First-principles data

Formula, Space group, Functional, Computed band gap in one spin channel [eV]
Li₂CaGdF₈, I4̄, HSE06, 10.50
Ag5Mg3F12, P-62m, HSE06, 3.96
Li₃PuAs₂, P3̄m1, HSE06, 1.48
Sr₂Ca₂MnFe₃O₁₂, Pm, HSE06, 1.98
CaNi₂O₄, Pnma, HSE06, 3.61
SrCe₂PuAs₄, P2/m, HSE06, 0.68
Rb₂NiRh₃F₁₂, R3̄m, HSE06, 3.75
Sr3Al2SnO9, P-3m1, HSE06, 6.02